{"formula": "Hf2WTiSi4", "sg": "Pmm2", "xc": "HSE12", "volume of the unit cell (Z = 1) [Å³]": 129.6}
{"formula": "TiRh3", "sg": "Pm-3m", "xc": "DFT (PBEsol)", "volume of the unit cell (4 atoms) [Å³]": 54.82, "volume per atom [Å³]": 13.70}
{"formula": "KZnSb", "sg": "P-6m2", "xc": "r2SCAN meta-GGA", "volume of the unit cell (Z = 1) [Å³]": 94.53}
{"formula": "orthorhombic tridymite (silica)", "sg": "C2221", "xc": "PET-OMat-S (machine-learned potential)", "volume of the unit cell (Z = 8) [Å³]": 375.5}
{"formula": "KRh2ZnAs", "sg": "I4/mmm", "xc": "r2SCAN+rVV10", "volume of the unit cell [Å³]": 384.8, "number of atoms in the cell": 20, "volume per atom [Å³]": 19.24}
{"formula": "LiS2", "sg": "Pa-3", "xc": "r2SCAN+D4", "volume of the unit cell [Å³]": 217.0, "number of atoms in the cell": 12}
{"formula": "CuGa3As2Se2", "sg": "P-4m2", "xc": "rev-vdW-DF2", "volume of the unit cell [Å³]": 182.9, "number of atoms in the cell": 8}
{"formula": "PbMgSe2", "sg": "C2/m", "xc": "r2SCAN meta-GGA", "volume of the unit cell (16 atoms) [Å³]": 401.2}
{"formula": "HgCdSTe", "sg": "P3m1", "xc": "PET-OMAD-S (machine-learned potential)", "volume of the unit cell (4 atoms) [Å³]": 118.0}
{"formula": "ZrTiC2", "sg": "R-3m", "xc": "r2SCAN meta-GGA", "volume of the unit cell (hexagonal axes, 12 atoms) [Å³]": 139.4, "volume per atom [Å³]": 11.62}
{"formula": "KNbS3", "sg": "Cmcm", "xc": "r2SCAN+rVV10", "volume of the unit cell (20 atoms) [Å³]": 522.6}
{"formula": "Si3Ge", "sg": "P-4m2", "xc": "DFT (PBE)", "volume of the unit cell [Å³]": 84.59, "number of formula units Z": 1, "volume per atom [Å³]": 21.15}
{"formula": "Os2B3", "sg": "P63/mmc", "xc": "r2SCAN meta-GGA", "volume of the unit cell [Å³]": 96.06, "number of formula units Z": 2}
{"formula": "LiSeAsS", "sg": "Pm", "xc": "DFT (PBEsol)", "volume of the unit cell [Å³]": 78.71, "number of formula units Z": 1}
{"formula": "NaLi2Sb", "sg": "Amm2", "xc": "CAM-B3LYP", "volume of the unit cell [Å³]": 237.3, "number of atoms in the cell": 8, "volume per atom [Å³]": 29.66}
{"formula": "C26H20N2O4S4", "sg": "C2/c", "xc": "rVV10", "volume of the unit cell (224 atoms) [Å³]": 2397, "volume per atom [Å³]": 10.70}
{"formula": "Nb2CN", "sg": "Pmmn", "xc": "r2SCAN+SOC", "volume of the unit cell [Å³]": 88.38, "number of formula units Z": 2}
{"formula": "La2SbS5", "sg": "Pbam", "xc": "r2SCAN meta-GGA", "volume of the unit cell [Å³]": 368.0, "number of atoms in the cell": 16, "volume per atom [Å³]": 23.00}
{"formula": "ScSbTe", "sg": "Pnma", "xc": "r2SCAN+rVV10", "volume of the unit cell [Å³]": 302.4, "number of atoms in the cell": 12}
{"formula": "Ba2PbSn2S5", "sg": "P-1", "xc": "r2SCAN+rVV10", "volume of the unit cell [Å³]": 551.2, "number of formula units Z": 2}
{"formula": "NiBO3", "sg": "Cmcm", "xc": "r2SCAN meta-GGA", "volume of the unit cell [Å³]": 172.2, "number of atoms in the cell": 20, "volume per atom [Å³]": 8.610}
{"formula": "Hg2SnGeAs4", "sg": "I-42m", "xc": "r2SCAN meta-GGA", "volume of the unit cell [Å³]": 431.8, "number of formula units Z": 2, "volume per atom [Å³]": 26.99}
{"formula": "Ta2AuPd", "sg": "Pmmm", "xc": "MACE-MPA-0 (machine-learned potential)", "volume of the unit cell (4 atoms) [Å³]": 67.53, "volume per atom [Å³]": 16.88}
{"formula": "radium telluride (RaTe)", "sg": "P63/mmc", "xc": "r2SCAN+rVV10", "volume of the unit cell [Å³]": 189.0, "number of formula units Z": 2, "volume per atom [Å³]": 47.24}
{"formula": "GeSi2", "sg": "P3m1", "xc": "PET-OMat-S (machine-learned potential)", "volume of the unit cell (6 atoms) [Å³]": 128.4}
{"formula": "Ti3Nb2WAl2", "sg": "R3m", "xc": "r2SCAN meta-GGA", "volume of the unit cell (hexagonal axes) [Å³]": 397.7, "number of atoms in the cell": 24}
{"formula": "CaTm2O4", "sg": "Fd-3m", "xc": "HSE06 hybrid DFT", "volume of the unit cell [Å³]": 845.0, "number of atoms in the cell": 56, "volume per atom [Å³]": 15.09}
{"formula": "Pb4Te3Se", "sg": "Pm-3m", "xc": "DFT (PBEsol)", "volume of the unit cell (8 atoms) [Å³]": 257.8}
{"formula": "CdMg3S2Se2", "sg": "P3m1", "xc": "DFT (PBEsol)", "volume of the unit cell (8 atoms) [Å³]": 198.9, "volume per atom [Å³]": 24.86}
{"formula": "titanium monoselenide (TiSe)", "sg": "Cmme", "xc": "rev-vdW-DF2", "remark": "doubtful: it relaxed to a cell whose proportions differ from the given one's by over 8%", "volume of the unit cell [Å³]": 145.3, "number of atoms in the cell": 8}
{"formula": "vaesite (nickel disulfide)", "xc": "r2SCAN, at 300 K with vibrations", "volume of the unit cell [Å³]": 187.1, "number of formula units Z": 4}
{"formula": "Ba2NCl", "sg": "R-3m", "xc": "r2SCAN meta-GGA", "volume of the unit cell (hexagonal axes, Z = 3) [Å³]": 333.7}